Simulation summary

crystal  space group  case  functional  remark  result
ZrSc₂Pt₃Zn₃  Amm2, orthorhombic  -  rev-vdW-DF2  -  mean density of states in a window of roughly ±0.2 eV centred on EF 0.752 states/eV per atom
KNp₂Te₆  Immm, orthorhombic  (001)-plane biaxial strain: +1%  r2SCAN+SOC  -  mean density of states in a window of roughly ±0.2 eV centred on EF 0.583 states/eV per atom; maximum absolute local orbital moment 1.468 μ_B
Ru₅Ge  P2/m, monoclinic  under uniaxial strain of +2% in the [010] direction, other dimensions fixed  r2SCAN meta-GGA  -  mean density of states in a window of roughly ±0.2 eV centred on EF 1.046 states/eV per atom; energy difference ΔE with respect to the unstrained lattice 6.512 meV/atom; uniaxial tensile stress (negative in compression) 7.523 GPa
TiZrBi  I4/mmm  -  TM  -  mean density of states in a window of roughly ±0.2 eV centred on EF 1.110 states/eV per atom
Ti₃Co₂Au₃  P6̄2m, hexagonal  -  AM05  -  mean density of states in a window of roughly ±0.2 eV centred on EF 0.765 states/eV per atom
Pt₂NiAg₃  C2/m, monoclinic  fixed Pt₂NiCu₃ cell  DFT (PBEsol)  -  mean density of states in a window of roughly ±0.2 eV centred on EF 0.524 states/eV per atom; GH 117.8 GPa; E_Hill 324.0 GPa; Voigt-Reuss-Hill Poisson ratio ν_VRH 0.375; polycrystalline P-wave velocity 5.884 km s⁻¹; polycrystalline shear wave velocity 2.628 km s⁻¹
VRu₂Si  Fm3̄m, cubic  pressurized to 2.5 GPa  WC  not the ground state  mean density of states in a window of roughly ±0.2 eV centred on EF 0.801 states/eV per atom; average Fermi velocity 2.040 10⁵ m/s; near-EF spin polarization 73.74 %; maximum site-projected spin moment 0.784 μ_B
LaAu₄Ag  F4̄3m, cubic  -  PBEsol+SOC  -  mean density of states in a window of roughly ±0.2 eV centred on EF 0.512 states/eV per atom
W₂TaVC₂  Cm, monoclinic  -  r2SCAN+SOC  -  mean density of states in a window of roughly ±0.2 eV centred on EF 0.546 states/eV per atom
BaCu2Bi4  Cmmm  +1.6% biaxial strain in the (010) plane  r2SCAN+D3(BJ)  -  mean density of states in a window of roughly ±0.2 eV centred on EF 0.472 states/eV per atom; energy difference ΔE with respect to the unstrained lattice 3.623 meV/atom; average in-plane stress (σxx + σyy)/2 (tensile > 0) 1.345 GPa
AuCu3-type UIr₃  -  -  DFT (PBEsol)  -  mean density of states in a window of roughly ±0.2 eV centred on EF 0.950 states/eV per atom; average Fermi velocity 2.629 10⁵ m/s; GH 136.8 GPa; E_Hill 356.2 GPa; elastic stiffness coefficient c11 464.9 GPa; elastic stiffness coefficient c12 216.9 GPa
Mg3Y2Au4  P-3m1  (10-10) surface, 16.4 Å film  r2SCAN+D3(BJ)  doubtful: the cells may differ in a second way, such as a distortion that only some of them made, so their differences needn't come from the stated change  mean density of states in a window of roughly ±0.2 eV centred on EF 0.479 states/eV per atom
CdNi₅  P6̄2m, hexagonal  -  PBEsol+SOC  -  mean density of states in a window of roughly ±0.2 eV centred on EF 1.505 states/eV per atom; maximum site-projected spin moment 0.507 μ_B; maximum absolute local orbital moment 0.048 μ_B
Cd₃Sn₂S₃Te₂  R3m, rhombohedral  -  HSE06 hybrid DFT  -  mean density of states in a window of roughly ±0.2 eV centred on EF 0.030 states/eV per atom
HfTiN₂  I4₁/amd, tetragonal  (001) surface plane, 8.7 Å thick film  DFT (PBEsol)  -  mean density of states in a window of roughly ±0.2 eV centred on EF 0.449 states/eV per atom
Ba₄AsS₃  Pm3̄m, cubic  (111)-plane biaxial strain: +2.4%  vdW-DF-cx  -  mean density of states in a window of roughly ±0.2 eV centred on EF 0.545 states/eV per atom
CoPt2Ni  P2/m  -1.2% biaxial strain in the (001) plane  HSE12  -  mean density of states in a window of roughly ±0.2 eV centred on EF 0.268 states/eV per atom; near-EF spin polarization -6.10 %; maximum site-projected spin moment 2.281 μ_B; energy difference ΔE with respect to the unstrained lattice 5.771 meV/atom; average in-plane stress (σxx + σyy)/2 (tensile > 0) -5.725 GPa
CaYPt₂  P4/mmm, tetragonal  under uniaxial strain of +1.5% in the [001] direction, other dimensions fixed  DFT-LDA  -  mean density of states in a window of roughly ±0.2 eV centred on EF 0.417 states/eV per atom; energy difference ΔE with respect to the unstrained lattice 1.793 meV/atom; uniaxial tensile stress (negative in compression) 1.893 GPa
Nb₄AsP₃  Pmm2, orthorhombic  -  MS-PBEl  -  mean density of states in a window of roughly ±0.2 eV centred on EF 0.119 states/eV per atom
HfTa₅Mo₆  Immm, orthorhombic  (001) surface plane, 20.4 Å thick film  HSEsol  -  mean density of states in a window of roughly ±0.2 eV centred on EF 0.708 states/eV per atom
Sn₂Si₂CGe₃  Amm2, orthorhombic  pressurized to 8 GPa  MS-PBEl  -  mean density of states in a window of roughly ±0.2 eV centred on EF 0.127 states/eV per atom
ZrMoN  P4/nmm, tetragonal  (110) surface plane, 9.0 Å thick film  HSE06 hybrid DFT  -  mean density of states in a window of roughly ±0.2 eV centred on EF 0.272 states/eV per atom
Pt₄Ni₅  I4/mmm, tetragonal  -  optPBE-vdW  -  mean density of states in a window of roughly ±0.2 eV centred on EF 1.667 states/eV per atom; near-EF spin polarization -48.07 %; maximum site-projected spin moment 0.678 μ_B
Ti₃MoSi₄  Pmmm, orthorhombic  -  rSCAN  -  mean density of states in a window of roughly ±0.2 eV centred on EF 0.558 states/eV per atom
TaNbSiGe  Pmm2, orthorhombic  -  HSE03  -  mean density of states in a window of roughly ±0.2 eV centred on EF 0.340 states/eV per atom; average Fermi velocity 6.642 10⁵ m/s; GH 65.60 GPa; E_Hill 175.5 GPa; Voigt-Reuss-Hill Poisson ratio ν_VRH 0.338; polycrystalline P-wave velocity 5.297 km s⁻¹
In₄PSb₃  R3m, rhombohedral  -  MS-PBEl  -  mean density of states in a window of roughly ±0.2 eV centred on EF 0.043 states/eV per atom
Ga₂Al₂NSb₃  P3m1, trigonal  -  DFT (PBEsol)  -  mean density of states in a window of roughly ±0.2 eV centred on EF 0.149 states/eV per atom
Y₂Fe₂In  Cmmm, orthorhombic  (010)-plane biaxial strain: +0.8%  vdW-DF-cx  -  mean density of states in a window of roughly ±0.2 eV centred on EF 0.925 states/eV per atom
CaMgCu  I4mm, tetragonal  -  DFT (PBEsol)  doubtful  mean density of states in a window of roughly ±0.2 eV centred on EF 0.558 states/eV per atom
Y₂Ir₂Cu  Immm, orthorhombic  -3% [010] uniaxial strain  DFT (PBEsol)  -  mean density of states in a window of roughly ±0.2 eV centred on EF 0.682 states/eV per atom; energy difference ΔE with respect to the unstrained lattice 7.952 meV/atom; uniaxial tensile stress (negative in compression) -4.418 GPa
orthorhombic Ag₃Sn  -  +2% (001) biaxial strain, out-of-plane dimension fixed  DFT (PBEsol)  -  mean density of states in a window of roughly ±0.2 eV centred on EF 0.256 states/eV per atom; energy difference ΔE with respect to the unstrained lattice 9.387 meV/atom; average in-plane stress (σxx + σyy)/2 (tensile > 0) 3.862 GPa
Ti6Al2C  P4/mmm  -  DFT (PBEsol)  -  mean density of states in a window of roughly ±0.2 eV centred on EF 0.972 states/eV per atom; GH 85.49 GPa; E_Hill 212.7 GPa; elastic stiffness coefficient c11 261.5 GPa; elastic stiffness coefficient c12 81.08 GPa; elastic stiffness coefficient c13 92.07 GPa